Simulation summary

DFT-PBEsol run on Ti4CuSi4 [C2/m], (010) surface, 7.2 Å film finished: calculated band gap = 0.00 eV